Simulation summary

## GeI₂Sr₄Te [P2/m, #10]
PET-OMat-S (machine-learned potential) results
conventional cell volume (8 atoms): 317.2 Å³